orthorhombic silver aluminate, substitutional C impurity at the O site (C<sub>O</sub>), Wyckoff position 4a (0.12, 0.17, 0.44) by DFT-HSE06 → transition level below conduction band (+1/0) 1.20 eV, transition level above valence band (0/-1) 2.03 eV
monoclinic Zn<sub>2</sub>WO<sub>4</sub> in C2/c, substitutional Re impurity at the W site (Re<sub>W</sub>) by r2SCAN with HSE06 band edges → transition level below conduction band (+1/0) 1.46 eV, transition level above valence band (-1/-2) 1.38 eV
wurtzite zinc oxide in P6<sub>3</sub>mc, substitutional Pm impurity at the Zn site (Pm<sub>Zn</sub>) by r2SCAN with HSE06 band edges (remark: further charges may be stable; 4f levels left out) → transition level below conduction band (+1/0) 0.03 eV
monoclinic LaY<sub>7</sub>O<sub>12</sub> in C2/c, substitutional Ni impurity at the Y site (Ni<sub>Y</sub>), on the 8f position with (x, y, z) = (0.22, 0.25, 0.72) by r2SCAN with HSE06 band edges (remark: further charges may be stable) → transition level below conduction band (+3/+2) 5.12 eV, transition level above valence band (+2/+1) 0.97 eV, transition level below conduction band (+2/+1) 4.60 eV, transition level above valence band (+1/0) 1.09 eV, transition level below conduction band (+1/0) 4.47 eV
orthorhombic barium tetratitanate (BaTi<sub>4</sub>O<sub>9</sub>) in Pmmn, substitutional Mn impurity at the Ti site (Mn<sub>Ti</sub>), site multiplicity 4, Wyckoff letter e, coordinates 0.25 0.63 0.25 by r2SCAN with HSE06 band edges (remark: further charges may be stable) → transition level below conduction band (+1/0) 3.55 eV, transition level above valence band (0/-1) 2.94 eV, transition level below conduction band (0/-1) 1.49 eV, transition level above valence band (-1/-2) 3.44 eV, transition level below conduction band (-1/-2) 0.99 eV
4H-silicon carbide in P6<sub>3</sub>mc, Ag in an interstitial position (Ag<sub>i</sub>) by DFT-HSE06 → transition level below conduction band (+1/0) 0.05 eV
C12H10Dy2O16 in P-1, S on O's site, site 2i at 0.19 0.44 0.43 by r2SCAN+rVV10 with HSE06 band edges (remark: 4f levels left out) → transition level below conduction band (+2/+1) 4.54 eV, transition level above valence band (+1/0) 1.04 eV, transition level below conduction band (+1/0) 3.67 eV, transition level above valence band (0/-1) 4.12 eV
cubic Mg<sub>3</sub>ZnTe<sub>4</sub> in P-43m, vacancy on the Mg sublattice (V<sub>Mg</sub>) by DFT-HSE06 (remark: further charges may be stable) → transition level below conduction band (+3/+2) 2.72 eV, transition level above valence band (+2/0) 0.45 eV, transition level below conduction band (+2/0) 2.37 eV, transition level above valence band (0/-2) 1.10 eV, transition level below conduction band (0/-2) 1.72 eV
monoclinic antimony trisulfide (Sb<sub>2</sub>S<sub>3</sub>) in P2<sub>1</sub>/m, vacancy on the S sublattice (V<sub>S</sub>), site multiplicity 2, Wyckoff letter e, coordinates 0.81 0.25 0.97 by r2SCAN+rVV10 with HSE06 band edges (remark: further charges may be stable; By its imaginary polar vibration the perfect crystal would distort at 0 K, and these numbers are for the undistorted form) → transition level below conduction band (+2/0) 0.50 eV
H-LaBO3 in P21/m, interstitial B by r2SCAN with HSE06 band edges (remark: further charges may be stable) → transition level below conduction band (+3/+1) 3.07 eV